crystal, symmetry, theory, remark, result
monoclinic BaSrNCl, P2_1/m, PBEsol, -, total magnetic moment 0.00 μB/formula unit
ScRh2Sb, Fm-3m, r2SCAN, -, total spin moment per formula unit 0.00 μB
BiTeS, C2/m, r²SCAN+rVV10, -, net magnetic moment per formula unit 0.00 μB
tetragonal Zr5FeZn4, P4/mmm, PBEsol, other calculations of this phase find no net moment, magnetic moment 0.52 μB/formula unit
tetragonal ThCo2Si2, I4/mmm, PBEsol, -, total spin moment 0.94 μB per formula unit
monoclinic Mg2TaN3, C2/m, r2SCAN, -, total spin moment per formula unit 0.00 μB
rhombohedral KSr3IrO6, R-3c, r2SCAN, -, magnetic moment 0.00 μB per formula unit
monoclinic ZrTi2VS8, P2/m, PBE, another spin order may be lower, net moment 0.91 μB per formula unit
monoclinic VSnS4, P2/m, LDA, -, total spin moment 0.50 μB per formula unit
Ba2CdSb2, Ibam, r²SCAN+rVV10, -, magnetic moment 0.00 μB per formula unit
monoclinic V2Se3, C2/m, r²SCAN+rVV10, -, magnetic moment 0.00 μB/formula unit
tetragonal Ca8Y, I4/mmm, r²SCAN+rVV10, -, net moment 0.00 μB per formula unit
tetragonal Li2NiOF2, P4/nmm, r²SCAN+rVV10, -, total spin moment 0.00 μB per formula unit
NiPt2Ag5, Cmmm, HSE06, another spin order may be lower, total spin moment 1.05 μB per formula unit
cubic TiNiZn2, F-43m, r2SCAN, -, magnetic moment per formula unit 0.00 μB
AgSbO3, Im-3, r2SCAN, -, total magnetic moment 0.00 μB/formula unit